CaP2 in P2_1/m, monoclinic
functional: PBEsol
volume of the conventional unit cell: 116.7 Å³
number of formula units Z: 2

Ta3Tc in P4/nmm, tetragonal
functional: r2SCAN
unit cell volume (Z = 2): 135.5 Å³

CuRhCl4 in Imma, orthorhombic
functional: r2SCAN
cell volume V (Z = 4): 516.7 Å³

PdPt2S6 in P2_1/c, monoclinic
functional: HSE06
unit-cell volume: 410.8 Å³
number of atoms in the cell: 18

ordered AlAs0.4Sb0.6 in R-3m, rhombohedral
functional: PBEsol
cell volume V (hexagonal axes, 30 atoms): 631.4 Å³

rhombohedral CuFeO2
functional: r²SCANh
volume of the unit cell (hexagonal axes, Z = 3): 135.6 Å³

Cu2AlGaSe4 in I-4
functional: rSCAN
cell volume: 347.2 Å³
number of atoms in the cell: 16

orthorhombic TlO4Cl in Pnma, orthorhombic
functional: r2SCAN
cell volume (24 atoms): 400.4 Å³

LaRh2GeBi in P4/nmm
functional: r2SCAN
volume of the unit cell: 210.3 Å³
number of formula units Z: 2

anti-rutile Ti2N
functional: PET-OMat-S (machine-learned potential)
unit cell volume (Z = 2): 74.65 Å³

Rb2LiIrF6 in Fm-3m
functional: ωB97X
conventional cell volume (Z = 4): 573.3 Å³
volume per atom: 14.33 Å³

Ti in P6/mmm, hexagonal
functional: spline MEAM (force field)
unit-cell volume (3 atoms): 51.73 Å³